Simulation summary

CoIrRu (space group Pmm2, #25) by r2SCAN (remark: another spin order may be lower) → total magnetization per formula unit 2.25 μ_B
Y3GeN2 (space group C2/m, #12) by r2SCAN → total magnetization per formula unit 0.00 μ_B